Calculated properties

We ran DFT-r2SCAN on AlBi2Nd [I4_122, No. 98] and found that its volume of the conventional unit cell is 930.9 Å³, its number of atoms in the cell is 32 and its volume per atom is 29.09 Å³.

We ran DFT-HSE06 on ScSe3TlZn [Cmcm, No. 63] and found that its volume of the conventional unit cell (Z = 4) is 616.6 Å³ and its volume per atom is 25.69 Å³.

We ran r²SCAN+rVV10 on AsRhS [P2_13, No. 198] and found that its volume of the conventional unit cell is 194.2 Å³, its number of formula units Z is 4 and its volume per atom is 16.18 Å³.

When C4HfSi3 [Amm2, No. 38] is calculated with GFN1-xTB (tight binding), the volume of the conventional unit cell (Z = 2) is 199.3 Å³.

When Mg4O5V [C2/c, No. 15] is calculated with r²SCAN+U, the volume of the conventional unit cell is 378.4 Å³, the number of atoms in the cell is 40 and the volume per atom is 9.460 Å³.

When NaCl-type SSn is calculated with DFT-r2SCAN, the volume of the conventional unit cell (Z = 4) is 196.1 Å³.

When Be4CdS3Te2 [Imm2, No. 44] is calculated with PET-OMAD-S (machine-learned potential), the volume of the conventional unit cell (20 atoms) is 380.8 Å³.

We ran DFT (LDA) on Al2Ga2P3Sb [Pm, No. 6] and found that its volume of the conventional unit cell is 173.4 Å³ and its number of formula units Z is 1.

We ran DFT-PBE on ordered AlP0.5As0.5 [P3m1, No. 156] and found that its volume of the conventional unit cell (4 atoms) is 88.85 Å³.

We ran PET-OMat-S (machine-learned potential) on FeNi [R-3m, No. 166] and found that its volume of the conventional unit cell (hexagonal axes) is 67.31 Å³ and its number of formula units Z is 3.

We ran rev-vdW-DF2 on Zr4O4TeS3 [Cm] and found that its volume of the conventional unit cell (Z = 2) is 410.6 Å³.

When CMoW [P2_1/c, No. 14] is calculated with DFT-r2SCAN, the volume of the conventional unit cell (12 atoms) is 149.2 Å³ and the volume per atom is 12.43 Å³.

We ran r²SCAN+rVV10 on Hf2PdPt [P4/mmm, No. 123] and found that its volume of the conventional unit cell (Z = 1) is 71.58 Å³.

We ran DFT-HSE06 on La2CoSn [R3m] and found that its volume of the conventional unit cell (hexagonal axes, Z = 3) is 325.3 Å³.

When Al2As4Ga3Sb [R3m, No. 160] is calculated with SevenNet-l3i5 (machine-learned potential), the volume of the conventional unit cell (hexagonal axes, 30 atoms) is 745.5 Å³.

When MoWNi [P3m1] is calculated with DFT-PBEsol, the volume of the conventional unit cell is 42.28 Å³ and the number of formula units Z is 1.